r²SCAN+rVV10 gives PS4V (space group C2/m) an electron mass within layers of 0.30 m_e, an electron density of states mass of 1.2 m_e, an effective density of conduction states at 300 K of 3.1e+19 per cm³, a distance to the next conduction band of its spin of 0.47 eV, a hole mass of 0.21 m_e and a hole mass within layers of 0.14 m_e. r²SCAN+rVV10 predicts that BrClMg (space group P2_1/m) has an electron mass within layers of 0.32 m_e, an electron density of states mass of 0.34 m_e, an effective density of conduction states at 300 K of 4.9e+18 per cm³, a distance to the next conduction band of 0.92 eV, a hole mass of 1.6 m_e and a hole mass within layers of 1.3 m_e. r²SCAN+rVV10 predicts that I6Mg2Sr (space group C2/m) has an electron mass within layers of 0.54 m_e, an electron density of states mass of 0.71 m_e, an effective density of conduction states at 300 K of 1.5e+19 per cm³, a distance to the next conduction band of 0.17 eV, a hole mass of 1.2 m_e and a hole mass within layers of 3.2 m_e. r²SCAN+rVV10 gives HO3PSn (space group Cc) an electron mass within layers of 1.4 m_e, an electron density of states mass of 5.1 m_e, an effective density of conduction states at 300 K of 2.9e+20 per cm³, a distance to the next conduction band of 0.00 eV, a hole mass of 1.3 m_e and a hole mass within layers of 2.4 m_e. r²SCAN+U+rVV10 predicts that CCl2Co2O3 (space group P2_1/m) has an electron mass within layers of 26 m_e, an electron density of states mass of 17 m_e, an effective density of conduction states at 300 K of 1.7e+21 per cm³, a distance to the next conduction band of its spin of 0.00 eV, a hole mass of 10 m_e and a hole mass within layers of 7.0 m_e. r²SCAN+rVV10 predicts that PdCl5 (space group P-1) has an electron mass within layers of 2.6 m_e, an electron density of states mass of 4.6 m_e, an effective density of conduction states at 300 K of 2.4e+20 per cm³, a distance to the next conduction band of its spin of 0.04 eV, a hole mass of 1.9 m_e and a hole mass within layers of 1.4 m_e.